Calculated properties

At the PBEsol level, ordered Mg0.5Zn0.5Se (P3m1, no. 156) shows a hole mass (harmonic mean over directions) of 0.334 m_e, a shear modulus (Hill average) of 18.98 GPa, a Young's modulus (Hill average) of 51.08 GPa, an elastic constant C11 of 82.34 GPa and an elastic constant C12 of 43.81 GPa.
According to PBEsol, B2NP (I-42d, no. 122) has a hole mass (harmonic mean over directions) of 0.823 m_e, a shear modulus (Hill average) of 224.9 GPa, a Young's modulus (Hill average) of 515.4 GPa, an elastic constant C11 of 494.0 GPa and an elastic constant C12 of 116.5 GPa.